[r²SCAN] Sc₂O (P4/nmm, No. 129): unit-cell volume (Z = 2) = 91.61 Å³
[r2SCAN+rVV10] CuMg₃Hg₁₂S₁₆ (I4̄3m, No. 217): cell volume V (64 atoms) = 1557 Å³
[r2SCAN+rVV10] Bi₂MnSnS₆ (P2₁, No. 4): cell volume V (40 atoms) = 932.0 Å³
[r²SCAN] GaAl₂Sb₃ (C222, No. 21): conventional cell volume (24 atoms) = 702.5 Å³, volume per atom = 29.27 Å³
[SevenNet-l3i5 (machine-learned potential)] Sc₃CoAg₂ (Cmmm, No. 65): unit cell volume (Z = 4) = 449.6 Å³
[r²SCAN] Be4SiN4 (Pmm2): cell volume V = 66.60 Å³, number of formula units Z = 1, volume per atom = 7.400 Å³
[TM] La₆Al₂O (Fm3̄m, No. 225): cell volume V (36 atoms) = 1006 Å³
[r²SCAN] Y₂NiGe₆ (Amm2, No. 38): unit cell volume (Z = 2) = 344.2 Å³
[revPBE] CdCl2-type NiI₂ (remark: it relaxed far from the starting structure): cell volume (hexagonal axes) = 394.2 Å³, number of formula units Z = 3, volume per atom = 43.80 Å³
[LDA] InGa₄Sb₃As₂ (R3m, No. 160): unit cell volume (hexagonal axes) = 801.4 Å³, number of formula units Z = 3
[r²SCAN] MgB₂ (I4₁/amd, No. 141): unit cell volume = 112.1 Å³, number of formula units Z = 4
[PBEsol] BVO4 (Cmmm): volume of the unit cell = 97.75 Å³, number of formula units Z = 2
[PBEsol] Zr2VNi3 (R-3m): cell volume V (hexagonal axes) = 254.9 Å³, number of formula units Z = 3
[r2SCAN+rVV10] Ti₂WPd (Immm, No. 71): conventional cell volume = 122.7 Å³, number of formula units Z = 2
[r2SCAN+rVV10] Y4Te3 (R-3m): volume of the conventional unit cell (hexagonal axes) = 636.9 Å³, number of formula units Z = 3, volume per atom = 30.33 Å³
[PBEsol] SnGaCl₅ (Immm, No. 71): cell volume = 385.3 Å³, number of atoms in the cell = 14
[r²SCAN] Lu₂BeSi (P2₁/m, No. 11): cell volume (Z = 2) = 156.7 Å³, volume per atom = 19.59 Å³
[r²SCAN] Ti₃B₂₀O₆N₂₀ (P1, No. 1): unit cell volume (Z = 1) = 484.1 Å³
[EAM (force field)] Pt₂CuAl₂ (P3m1, No. 156): volume of the conventional unit cell = 77.43 Å³, number of formula units Z = 1, volume per atom = 15.49 Å³
[r²SCAN] Ba₅SrS₆ (C2/m, No. 12): unit-cell volume (Z = 2) = 773.4 Å³
[PBEsol] PbMg₂S₃ (P3m1, No. 156): volume of the unit cell = 155.4 Å³, number of atoms in the cell = 6
[SCC-DFTB (tight binding)] Ag (R-3m): volume of the unit cell (hexagonal axes, 9 atoms) = 173.4 Å³
[r2SCAN+rVV10] BaCaSb₃ (Pnna, No. 52): volume of the unit cell (20 atoms) = 655.4 Å³
[SevenNet-0 (machine-learned potential)] Ba₃CaMg₂B₃O₉F₃ (R3, No. 146): cell volume V (hexagonal axes) = 918.3 Å³, number of formula units Z = 3, volume per atom = 14.58 Å³